Computed values

crystal  space group  case  functional  electronic heat capacity coefficient γ [mJ/(mol K²)]
Co<sub>2</sub>CsP<sub>2</sub>  I4/mmm  uniaxial [001] strain of -1.6%  PBEsol+DMFT  7.645